First-principles data

hexagonal Zr(0001)/cubic Ge(100) by r2SCAN+rVV10 (remark: this method failed a lab check: work of separation) -> work of separation per unit area 3.07 J/m^2
rhombohedral Al2O3(01-12)/tetragonal HgCdTe2(100) [zincblende (110)] by r2SCAN+rVV10 -> work of separation per unit area 0.54 J/m^2, shortest distance across the interface 2.37 Å, interfacial dipole shift -0.07 eV
tetragonal TbBi2O4Cl [P4/mmm, #123] by r2SCAN -> minimum Bi–O interatomic distance 2.23 Å, minimum Tb–O interatomic distance 2.38 Å, minimum Bi–Cl interatomic distance 3.39 Å
tetragonal ZrIn2Zn [I4/mmm, #139] by HSE06 -> lowest optical phonon frequency at Γ (imaginary shown as negative) 74.57 cm⁻¹
tetragonal Ti2FeRh9 [P4/mmm, #123] by r2SCAN -> Vzz(Ti) -0.26 ×10²¹ V/m², titanium electric field gradient (EFG) asymmetry parameter 0.00, size of the Ti NMR quadrupolar coupling CQ 1.58 MHz, position of the highest-frequency peak in the titanium NQR spectrum 0.338 MHz, Vzz(Fe) 0.15 ×10²¹ V/m², iron electric field gradient (EFG) asymmetry parameter 0.00
Ba4B2ON4 [Cmce] by HSE06 -> electronic contribution to the dielectric constant 4.05, RI 2.01, n_max − n_min 0.049, below-bandgap Fresnel reflectance 0.113, electronic polarizability 25.4 Å³ per formula unit
tetragonal CaPd2Al2 [P4/nmm, #129] by r2SCAN -> cell volume per atom 18.9 Å^3/atom
triclinic Mg4SnN4 [P-1, #2] by r2SCAN -> calculated VBM–CBM gap 1.17 eV